DFT results

Calculations on a (110)-oriented surface of HfFeSbO6 (P4_2nm, no. 102) (outermost layer 3 O, subsurface Fe2Hf2Sb2O6) with r²SCAN+U yield an out-of-plane displacement of outer oxygen atoms (positive away from the slab centre) of 0.02 Å.